Simulation summary

r²SCAN+rVV10 gives TiNbTe4 (space group P2/m) an E_above_hull of 35 meV atom⁻¹, a cohesive energy of 4.27 eV per atom, an electronic density of states at the Fermi level N(EF) of 0.57 per eV per atom, an unenhanced Sommerfeld coefficient γ of 8.10 mJ/(mol K²), a ρ of 6.46 g/cm^3 and a formation energy per atom including spin-orbit coupling of -0.649 eV per atom.

r²SCAN+U gives CoRh2TeO8 (space group Cmmm) an E_above_hull of 55 meV atom⁻¹, an electronic density of states at the Fermi level N(EF) of 0.05 per eV per atom, an unenhanced Sommerfeld coefficient γ of 1.4 mJ/(mol K²), a ρ of 6.73 g/cm^3 and a formation energy per atom including spin-orbit coupling of -1.098 eV per atom.

r2SCAN meta-GGA predicts that Ca2SnSbO6 (space group P21/m) has an E_above_hull of 112 meV atom⁻¹, a cohesive energy of 5.01 eV per atom, an electronic density of states at the Fermi level N(EF) of 0.09 per eV per atom, an unenhanced Sommerfeld coefficient γ of 2.2 mJ/(mol K²), a ρ of 5.39 g/cm^3 and a formation energy per atom including spin-orbit coupling of -2.303 eV per atom.

r2SCAN meta-GGA gives Au₂AgBa₂ (space group Immm, #71) an E_above_hull of 53 meV atom⁻¹, a cohesive energy of 3.37 eV per atom, an electronic density of states at the Fermi level N(EF) of 0.53 per eV per atom, an unenhanced Sommerfeld coefficient γ of 6.25 mJ/(mol K²), a ρ of 8.63 g/cm^3 and a formation energy per atom including spin-orbit coupling of -0.600 eV per atom.

r²SCAN+U predicts that BaMnP₂O₈ (space group C2/m, #12) has a constant-volume heat capacity (Cv, 50 K) of 32 J/(mol K), a constant-volume heat capacity (Cv, 100 K) of 79 J/(mol K), a constant-volume heat capacity (Cv, 200 K) of 151 J/(mol K), a constant-volume heat capacity (Cv, 298 K) of 196 J/(mol K), a constant-volume heat capacity (Cv, 600 K) of 259 J/(mol K) and a constant-volume heat capacity (Cv, 1000 K) of 283 J/(mol K).

PBEsol+DMFT predicts that L12 Ir₃Ti (space group Pm-3m, #221) has a Sommerfeld coefficient γ of 7.116 mJ/(mol K²).

r²SCAN+rVV10 gives Bi₂MnEu (space group I4/mmm, #139) an E_above_hull of 5 meV atom⁻¹, a cohesive energy of 3.33 eV per atom, an electronic density of states at the Fermi level N(EF) of 0.21 per eV per atom, an unenhanced Sommerfeld coefficient γ of 2.00 mJ/(mol K²), a ρ of 9.18 g/cm^3 and a formation energy per atom including spin-orbit coupling of -0.577 eV per atom.

r2SCAN meta-GGA gives Ru₂ZrGe (space group Fm-3m, #225) a lowest ω_opt(Γ) (< 0 if imaginary) of 175.0 cm^-1, a directionally averaged linear coefficient of thermal expansion (CTE) at 300 K of 7.334 ppm/°C, a Grüneisen constant γ at 300 K of 1.946, a CP(T = 300 K) of 94.48 J/(mol K) and an entropy (298.15 K) of 119.08 J/(mol K).

r²SCAN+rVV10 predicts that Ba6AuI3Br2 (space group C2/m) has an E_above_hull of 36 meV atom⁻¹, a cohesive energy of 3.59 eV per atom, an electronic density of states at the Fermi level N(EF) of 0.57 per eV per atom, an unenhanced Sommerfeld coefficient γ of 16.2 mJ/(mol K²), a ρ of 5.47 g/cm^3 and a formation energy per atom including spin-orbit coupling of -1.548 eV per atom.

r²SCAN, harmonic, at constant volume gives SnLa₂BaTe₂ (space group P-3m1, #164) a molar heat capacity at constant volume at 298 K (harmonic, r²SCAN) of 147.0 J/(mol K).

r2SCAN meta-GGA gives HfGe (space group Pnma, #62) an E_above_hull of 2 meV atom⁻¹, a cohesive energy of 5.81 eV per atom, an electronic density of states at the Fermi level N(EF) of 0.17 per eV per atom, an unenhanced Sommerfeld coefficient γ of 0.80 mJ/(mol K²), a ρ of 11.49 g/cm^3 and a formation energy per atom including spin-orbit coupling of -0.694 eV per atom.

r2SCAN meta-GGA gives BiSnPd₂Sr (space group P4/nmm, #129) an E_above_hull of 38 meV atom⁻¹, a cohesive energy of 3.79 eV per atom, an electronic density of states at the Fermi level N(EF) of 0.51 per eV per atom, an unenhanced Sommerfeld coefficient γ of 6.00 mJ/(mol K²), a ρ of 8.61 g/cm^3 and a formation energy per atom including spin-orbit coupling of -0.660 eV per atom.

r2SCAN meta-GGA gives AlGaCuMg₃Y₃ (space group P-6, #174) an E_above_hull of 0.0 meV atom⁻¹, a cohesive energy of 3.50 eV per atom, an electronic density of states at the Fermi level N(EF) of 0.40 per eV per atom, an unenhanced Sommerfeld coefficient γ of 8.55 mJ/(mol K²) and a ρ of 4.10 g/cm^3.

r2SCAN meta-GGA predicts that Sn₁₃Ba₃ (space group Amm2, #38) has an E_above_hull of 108 meV atom⁻¹, a cohesive energy of 3.31 eV per atom, an electronic density of states at the Fermi level N(EF) of 0.47 per eV per atom, an unenhanced Sommerfeld coefficient γ of 17.9 mJ/(mol K²), a ρ of 6.37 g/cm^3 and a formation energy per atom including spin-orbit coupling of -0.284 eV per atom.

r2SCAN meta-GGA gives IrNi₂Ba (space group R-3m, #166) an E_above_hull of 26 meV atom⁻¹, a cohesive energy of 4.75 eV per atom, an electronic density of states at the Fermi level N(EF) of 1.25 per eV per atom, an unenhanced Sommerfeld coefficient γ of 11.76 mJ/(mol K²), a ρ of 8.95 g/cm^3 and a formation energy per atom including spin-orbit coupling of -0.139 eV per atom.

r2SCAN meta-GGA predicts that SrCu2Zn10 (space group Fmmm) has an E_above_hull of 71 meV atom⁻¹, a cohesive energy of 2.01 eV per atom, an electronic density of states at the Fermi level N(EF) of 0.37 per eV per atom, an unenhanced Sommerfeld coefficient γ of 11.4 mJ/(mol K²) and a ρ of 7.21 g/cm^3.